crystal; space group; theory; result
Al2In2P3As; Cm, #8; GFN1-xTB (tight binding); unit cell volume (16 atoms) 384.5 Å³
Hf6RbSi6Sb4Te2; I4/mmm, #139; r2SCAN+rVV10; "cell volume (Z = 2) 805.2 Å³; volume per atom 21.19 Å³"
Ir3PuB2; P6/mmm, #191; GGA-PBEsol; "unit cell volume (Z = 1) 79.07 Å³; volume per atom 13.18 Å³"
SnGeO4; P21/c, #14; GGA-PBE; cell volume V (12 atoms) 133.4 Å³
cubic barium metastannate; Pm-3m, #221; r2SCAN meta-GGA; cell volume V (5 atoms) 70.51 Å³
SnTeO4F2; P2/c; r2SCAN+rVV10; volume of the conventional unit cell (16 atoms) 194.9 Å³
TiZrSr2O6; P4/mmm, #123; rigid-ion Morse (force field); "unit cell volume (10 atoms) 132.1 Å³; volume per atom 13.21 Å³"
In6Au2AgNi3; R-3, #148; r2SCAN meta-GGA; unit cell volume (hexagonal axes, 36 atoms) 709.9 Å³